Compound	Space group	Functional	Result
ZrRhGa	P-62m	vdW-DF-cx	unit-cell volume (9 atoms) 149.4 Å³
AsAl2CNO	R-3m	DFT (r2SCAN)	volume of the conventional unit cell (hexagonal axes, Z = 6) 409.6 Å³; volume per atom 11.38 Å³
PdAuAg2Sn6	No. 3	MACE-MPA-0 (machine-learned potential)	unit cell volume (Z = 1) 239.1 Å³; volume per atom 23.91 Å³
GaAl2P2As	No. 44	PET-OMAD-S+D3(BJ) (machine-learned potential)	unit-cell volume (12 atoms) 247.0 Å³; volume per atom 20.58 Å³